## Cs2KAs (space group F-43m, no. 216)
r2SCAN+rVV10 results
unit cell volume (Z = 4): 611.8 Å³
volume per atom: 38.24 Å³

## Nb2MoN3 (space group P-3m1, no. 164)
DFT-r2SCAN results
conventional cell volume (Z = 1): 63.23 Å³

## LaNiCu2 (space group R3m, no. 160)
PET-OMat-S (machine-learned potential) results
unit cell volume (hexagonal axes): 217.9 Å³
number of atoms in the cell: 12

## rock-salt thallium monobromide
PET-OMAD-S (machine-learned potential) results
unit cell volume: 281.9 Å³
number of formula units Z: 4
volume per atom: 35.23 Å³

## ullmannite-type IrSbSe
PET-OMAD-S (machine-learned potential) results
unit cell volume: 236.5 Å³
number of formula units Z: 4
volume per atom: 19.71 Å³

## Rh3Ga2Al (space group P4/mmm, no. 123)
BEEF-vdW results
conventional cell volume (6 atoms): 83.74 Å³

## Cu2Au2In3Sn (space group Pmm2, no. 25)
DFT-r2SCAN results
unit cell volume (Z = 1): 156.6 Å³

## FeCoPtNi (space group P2/m)
DFT-PBEsol results
cell volume V (4 atoms): 48.23 Å³
volume per atom: 12.06 Å³

## Ta2CSeTe (space group P3m1, no. 156)
r2SCAN+D3(BJ) results
unit cell volume (5 atoms): 91.51 Å³

## NiAs-type nickel sulphide
DFT (LDA) results
unit-cell volume: 49.95 Å³
number of formula units Z: 2

## Li4NpO5 (space group I4/m)
MACE-MPA-0 (machine-learned potential) results
cell volume V: 204.7 Å³
number of formula units Z: 2

## ZnBe15Se8S8 (space group Fmm2, no. 42)
r2SCANh results
volume of the unit cell (Z = 4): 2051 Å³